Calculated properties

r²SCAN+rVV10 run on C6H12O4S (P2_1, monoclinic) finished: VB1–VB2 splitting = 0.03 eV
r²SCAN+rVV10 run on Ba2SnS5 (P2_1/c, monoclinic) finished: VB1–VB2 splitting = 0.00 eV